Calculated properties

We ran DFT-r2SCAN on the scandium hafnium phosphide Sc4HfP5 (space group Immm) and found that its mean atoms-in-molecules (AIM) basin volume for Sc is 10.5 Å³, its mean atoms-in-molecules (AIM) basin volume for Hf is 13.3 Å³ and its mean atoms-in-molecules (AIM) basin volume for P is 26.0 Å³.

When V4CH3 (space group R-3m) is calculated with DFT-r2SCAN, the mean atoms-in-molecules (AIM) basin volume for V is 9.9 Å³, the mean atoms-in-molecules (AIM) basin volume for C is 10.0 Å³ and the mean atoms-in-molecules (AIM) basin volume for H is 4.8 Å³.

When the magnesium platinum silicide Mg2Pt3Si2 (space group R3m) is calculated with DFT-r2SCAN, the mean atoms-in-molecules (AIM) basin volume for Mg is 5.1 Å³, the mean atoms-in-molecules (AIM) basin volume for Pt is 23.2 Å³ and the mean atoms-in-molecules (AIM) basin volume for Si is 14.9 Å³.

When Nb4Ru5Al (space group P4/mmm) is calculated with DFT-r2SCAN, the mean atoms-in-molecules (AIM) basin volume for Nb is 13.1 Å³, the mean atoms-in-molecules (AIM) basin volume for Ru is 19.0 Å³ and the mean atoms-in-molecules (AIM) basin volume for Al is 6.0 Å³.